DFT results

crystal	space group	theory	result
YAu3P	I4mm	LDA	conventional cell volume 187.3 Å³; number of formula units Z 2
PtSi	Pm-3m, No. 221	PET-OMAD-S (machine-learned potential)	conventional cell volume 28.44 Å³; number of formula units Z 1; volume per atom 14.22 Å³
Cu3SbTe4	I-42m, No. 121	r2SCAN	conventional cell volume (Z = 2) 446.2 Å³
La2ZnO4	I4/mmm, No. 139	r2SCAN	conventional cell volume (14 atoms) 205.0 Å³